Simulation summary

TaOCl2 (C2/m) by r2SCAN+rVV10 -> theoretical Eg^dir 1.22 eV
Tl2Fe2O5 (P4/mmm) by r2SCAN+U -> maximum magnetic moment on an individual atom 3.76 μB, saturation magnetic polarisation Js 0.00 T, E(lowest non-FM order) − E(FM) -278 meV per magnetic atom
TiMoN2 (P-6m2) by PBEsol -> elastic stiffness c13 146.1 GPa, elastic stiffness c33 766.4 GPa, elastic stiffness c44 223.2 GPa, free-carrier plasma energy averaged over all directions 2.183 eV, ab-plane unscreened plasma frequency 2.481 eV, product of resistivity and electron mean free path, averaged over directions 25.60 10⁻¹⁶ Ω m²
B3P2N (Imm2) by PBEsol -> hardness (Vickers, empirical estimate) 28.68 GPa, longitudinal wave speed cL in a polycrystal 12.09 km s⁻¹, S-wave velocity of the polycrystalline material 7.762 km s⁻¹, θD from elastic constants 1198 K
PtGa2MoO6 (Cmmm) by r2SCAN -> maximum magnetic moment on an individual atom 0.97 μB, saturation magnetic polarisation Js 0.00 T, spin polarization ratio at the Fermi energy (absolute value) 0.0 %, E(lowest non-FM order) − E(FM) -125.7 meV per magnetic atom
Sc2FeAlSi (C2/m) by r2SCAN -> net spin moment 0.0 μ_B/atom
CaPb2I6 (P-31m) by the Bethe-Salpeter equation (on r2SCAN's bands) -> lowest singlet exciton binding energy from the Bethe–Salpeter equation 0.309 eV, exciton singlet–triplet splitting 135.8 meV
ZnAlInSe4 (I-4) by PET-OMAD-S (machine-learned potential) -> θD from elastic constants 234.1 K
BaNb2O5 (I-4m2) by r2SCAN -> minimum ħω_p over polarizations 1.11 eV, solar absorptance of a flat surface 50 %, localised surface plasmon Q factor (−ε1/ε2) for 633 nm light 0.04, power reflection coefficient at 633 nm 55 %, visible light transmission (VLT) at 10 nm film thickness 83 %, absolute reflectance anisotropy between polarizations at 633 nm 24 points
marcasite-type FeSe2 (Pnnm), -2.4% biaxial strain in the (100) plane by HSE06 -> theoretical direct band gap 1.993 eV
Ba2PCl (R-3m) by r2SCAN+rVV10 -> conduction-band density of states effective mass 1.14 m0, effective electron mass mn* in the direction of lowest mass 0.46 m0, heaviest principal electron mass 0.49 m0, CB to CB+1 separation ΔE at the CBM k-point 2.57 eV, density of states effective mass of holes mdh 10.82 m0, lowest hole effective mass in any crystal direction 2.83 m0
Ca2BeCrN4 (I-4) by r2SCAN -> crystal density 3.43 g cm⁻³, E_hull (compound itself excluded from the hull) 164 meV atom⁻¹, cohesive energy 4.78 eV atom⁻¹
Na3Cu3P2 (R-3m) by HSEsol -> theoretical Eg^dir 1.31 eV, crystal density 3.65 g cm⁻³, E_hull (compound itself excluded from the hull) -23 meV atom⁻¹
Ag2SiO3 (Cmcm) by PET-OMAD-S (machine-learned potential) -> lowest optical-branch frequency at the BZ center (negative for an imaginary mode) 22.61 cm^-1
ordered Ta0.5Nb0.5W (F-43m) by r2SCAN -> lowest optical-branch frequency at the BZ center (negative for an imaginary mode) 160.4 cm^-1
SrYTl2 (Fm-3m) by PBEsol -> mean atomic volume 29 Å3/atom